With r2SCAN, we obtain for CaAcCu₄ (Immm) a net magnetic moment of 0.00 μB per formula unit.

With HSE06, we obtain for Fe₄B₆O₁₃ (I4̄2m) a net moment of 0.00 μB per formula unit.

Calculations on RbBiS₂ (R3̄m) with r²SCAN+rVV10 yield a net magnetic moment of 0.00 μB per formula unit.

With HSE06, we obtain for Sr2SnRuO6 (C2/m) (remark: another spin order may be lower) a total magnetic moment of 2.0 μB per formula unit.

With r2SCAN, we obtain for YPdSi (P6̄m2) a magnetic moment of 0.00 μB per formula unit.

Calculations on CaLaMgTaO₆ (Pc) with r2SCAN yield a total spin moment of 0.00 μB/formula unit.

Calculations on BaSrHf₂N₄ (P4/nmm) with r2SCAN yield a magnetic moment of 0.00 μB per formula unit.

Calculations on RbAgCuF₅ (C2/c) with r²SCAN+rVV10 yield a net magnetic moment of 0.00 μB per formula unit.

With r²SCAN+rVV10, we obtain for FeSc₂O₄(OH) (P3m1) a total spin moment of 0.00 μB per formula unit.

Calculations on Ni2Mn3O8 (P43212) with r2SCAN yield a magnetic moment of 0.00 μB per formula unit.

Calculations on Bi2FeAlO6 (P4/mmm) with optB86b-vdW (remark: doubtful; another spin order may be lower) yield a total spin moment of 2.28 μB/formula unit.

With r²SCAN+rVV10, we obtain for rhombohedral As₂Te₃ a total magnetic moment of 0.00 μB/formula unit.

With r²SCAN+rVV10, we obtain for ZnGa(CN₂)N (Pmc2₁) a net moment of 0.00 μB/formula unit.

With r2SCAN, we obtain for NaTlO₂ (I4₁/amd) a magnetic moment per formula unit of 0.00 μB.

With PBEsol, we obtain for Cd3Fe(SO4)4 (Pm) (remark: the magnetic order is undecided) a total magnetic moment of 4.00 μB/formula unit.

Calculations on PdGe₂Te₂Se₂ (R3̄m) with r2SCAN yield a magnetic moment of 0.00 μB/formula unit.

With r2SCAN, we obtain for Rh₁₆W₇O₄₄(ClO₄) (Fmmm) (remark: the magnetic order is undecided) a net magnetic moment of 2.02 μB/formula unit.

Calculations on Y2WN4 (Fd-3m) with r2SCAN yield a total spin moment per formula unit of 0.00 μB.

Calculations on RbZnScTe₃ (Cmcm) with r²SCAN+rVV10 yield a total spin moment of 0.00 μB/formula unit.

Calculations on 4H-SnSe₂ with optB86b-vdW yield a total spin moment per formula unit of 0.00 μB.

Calculations on LuNi2Si3 (I4/mmm) with r2SCAN (remark: the magnetic order is undecided) yield a magnetic moment of 0.00 μB per formula unit.

Calculations on Pb3O2 (P21/m) with r²SCAN+rVV10 yield a magnetic moment per formula unit of 0.00 μB.

Calculations on K₂BaPo₂ (P3̄m1) with r²SCAN+rVV10 yield a magnetic moment of 0.00 μB/formula unit.

With HSE06, we obtain for NiWF₆ (R3̄) a net moment per formula unit of 0.00 μB.

Calculations on Na₂BaO (P4/nmm) with r²SCAN+rVV10 yield a total spin moment of 0.00 μB per formula unit.

Calculations on FeCoNi₆B₄ (Amm2) with PBEsol (remark: another spin order may be lower) yield a net magnetic moment of 2.40 μB/formula unit.

Calculations on Tm₂Be₂O₅ (P1̄) with r2SCAN (remark: 4f moments left out) yield a magnetic moment per formula unit of 0.00 μB.

With r²SCAN+rVV10, we obtain for Rb₃CePu₂S₆ (C2/m) a magnetic moment per formula unit of 11.00 μB.

Calculations on GaTa₃Se₆ (P6₃22) with r2SCAN yield a total spin moment of 0.00 μB per formula unit.

Calculations on Co₂Pd₃GeSb (Fd3̄m) with PBE yield a magnetic moment of 0.00 μB/formula unit.

With PBE, we obtain for Ti3Mo (Fm-3m) a total spin moment of 2.1 μB per formula unit.

With r2SCAN, we obtain for AuGaSiF6 (P1) a net moment of 0.05 μB per formula unit.